{"formula": "Pt2IrTi", "sg": "P4/mmm", "xc": "PET-OMat-S (machine-learned potential)", "remark": "without LO-TO splitting", "maximum zone-center phonon frequency (no LO-TO splitting) [1/cm]": 200}
{"formula": "PdSi2", "sg": "I4/mcm", "case": "on the lattice of CoSi2", "xc": "DFT (PBEsol)", "remark": "without LO-TO splitting", "maximum zone-center phonon frequency (no LO-TO splitting) [1/cm]": 543}
{"formula": "hcp Ru", "sg": "P63/mmc", "xc": "r2SCAN meta-GGA", "remark": "without LO-TO splitting", "maximum zone-center phonon frequency (no LO-TO splitting) [1/cm]": 260}
{"formula": "ZrKF5", "sg": "Immm", "case": "-1.5% biaxial (001) strain at constant perpendicular cell length", "xc": "DFT (PBEsol)", "remark": "without LO-TO splitting", "maximum zone-center phonon frequency (no LO-TO splitting) [1/cm]": 593}